Computed values

Au1 Ga4 Ir3 Sr2 (space group P-4m2, No. 115) | DFT-r2SCAN | ρλ product along the least favorable axis: 26.1 ×10⁻¹⁶ Ω m²
Ag2 Gd1 In1 O4 (space group P-3m1, No. 164) | DFT-r2SCAN | conduction-band effective mass: 0.41 m_0
Rb2LiCrO4 (space group Fddd) | r2SCAN+U | Rb 4p PDOS per atom integrated over occupied states: 6.0 | band center ε_4p − E_VBM of occupied Rb states: -11.51 eV | Cr 3d PDOS per atom integrated over occupied states: 4.0 | band center ε_3d − E_VBM of occupied Cr states: -5.01 eV | O 2p PDOS per atom integrated over occupied states: 5.0 | band center ε_2p − E_VBM of occupied O states: -3.88 eV
Mo4CuPt3 (space group Amm2) | PET-OMat-S (machine-learned potential) | heat of formation: -0.19 eV/atom
Al17 N3 O21 (space group P1, No. 1), Al-on-N antisite defect (Al(N)), position 1a, x/a = 0.48, y/b = 0.24, z/c = 0.51 | r2SCAN with HSE06 band edges | (0/-) charge transition level above the VBM: 5.22 eV | (0/-) charge transition level below the CBM: 0.65 eV | (-/2-) charge transition level above the VBM: 5.45 eV | (-/2-) charge transition level below the CBM: 0.42 eV
chalcopyrite-ordered InGaAs2, holes | r2SCAN+SOC (remark: The undoped crystal's own electrons and holes change the coefficient by 10 μV/K or more up to 10¹⁸ per cm³ at 600 K and up to 10¹⁹ at 900 K, and the second set's often at heavier doping and lower temperature too. Those values, of which some even have their sign reversed, hang on the gap, and on giving electrons and holes the same relaxation time. r2SCAN usually makes a gap too narrow. HSE06 gives these bands a gap of 0.80 eV) | peak relaxation-time-normalized power factor at 300 K: 8.1 ×10¹⁰ W/(m K² s) | peak relaxation-time-normalized power factor at 600 K: 29 ×10¹⁰ W/(m K² s) | peak relaxation-time-normalized power factor at 900 K: 57 ×10¹⁰ W/(m K² s)
Ga1 Li1 S1 Te1 (space group Cc, No. 9) | r2SCAN shifted to the HSE06 gap | direct absorption edge (α = 1 μm⁻¹): 3.06 eV | computed absorption onset energy minus bandgap: 0.02 eV | direct absorption edge (α = 10 μm⁻¹): 3.34 eV | direct-transition absorption coefficient α(589 nm): 0.00 per μm | theoretical maximum power conversion efficiency of a 0.5 μm thick solar cell from direct absorption: 3.8 %
CuAu-ordered GaAlAs2, Mg-for-Al substitution (Mg(Al)) | DFT-HSE06 | (0/-) charge transition level above the VBM: 0.04 eV | (0/-) charge transition level below the CBM: 1.80 eV